formula  space group  functional  result
CdCe2Pt2  P4/mbm, #127  r2SCAN meta-GGA  N(E_F) including spin-orbit coupling 1.24 per eV per atom
CrF2SeSn  P4/mmm, #123  r2SCAN meta-GGA  N(E_F) including spin-orbit coupling 0.19 per eV per atom
CoPTa2  Amm2, #38  r2SCAN meta-GGA  N(E_F) including spin-orbit coupling 0.81 per eV per atom; atomization energy per atom with SOC 6.36 eV/atom
BiFe6Y12  Im-3, #204  r2SCAN meta-GGA  N(E_F) including spin-orbit coupling 0.95 per eV per atom
K2MnSb2Se6  C2/m  r²SCAN+rVV10  N(E_F) including spin-orbit coupling 0.46 per eV per atom
AgLa2Pt4Zn3  P-4m2, #115  r2SCAN meta-GGA  N(E_F) including spin-orbit coupling 0.44 per eV per atom
Ta5Al4  P63/mcm  r2SCAN meta-GGA  N(E_F) including spin-orbit coupling 0.30 per eV per atom; atomization energy per atom with SOC 6.02 eV/atom
C2HoW  Pnma, #62  r2SCAN meta-GGA  N(E_F) including spin-orbit coupling 0.28 per eV per atom
AlTaV  Amm2, #38  r2SCAN meta-GGA  N(E_F) including spin-orbit coupling 0.64 per eV per atom; atomization energy per atom with SOC 5.51 eV/atom
Sr3Au4Ga4  Immm  r2SCAN meta-GGA  N(E_F) including spin-orbit coupling 0.52 per eV per atom
CrNi9Sn2  P4/mmm, #123  r2SCAN meta-GGA  N(E_F) including spin-orbit coupling 0.68 per eV per atom
Hg2InSe  C2/m, #12  r²SCAN+rVV10  N(E_F) including spin-orbit coupling 0.019 per eV per atom